Calculated properties

compound  space group  method  result
6H-CdI2  P-3m1, No. 164  PBE+D3(BJ)  conventional cell volume (9 atoms) 320.6 Å³; volume per atom 35.62 Å³
KCoIO6  Imma  r2SCAN+U  cell volume V (36 atoms) 468.4 Å³
HfZrTi2O8  C222, No. 21  PBEsol+U  unit cell volume 308.3 Å³; number of formula units Z 2; volume per atom 12.85 Å³
rock-salt HgO  Fm-3m  PBEsol  volume of the conventional unit cell 112.9 Å³; number of atoms in the cell 8; volume per atom 14.11 Å³
Mo2WAl  P4/mmm, No. 123  MS-PBEl  conventional cell volume 61.79 Å³; number of formula units Z 1; volume per atom 15.45 Å³
CsSnCl3  I4/mcm, No. 140  PBEsol0  unit cell volume 662.3 Å³; number of atoms in the cell 20
Rb2ClBr  P4/mmm, No. 123  PET-MAD-S 1.6 (machine-learned potential)  cell volume (4 atoms) 156.1 Å³; volume per atom 39.02 Å³
In4Al2NAs5  Pm, No. 6  MACE-MPA-0 (machine-learned potential)  unit cell volume 295.8 Å³; number of atoms in the cell 12; volume per atom 24.65 Å³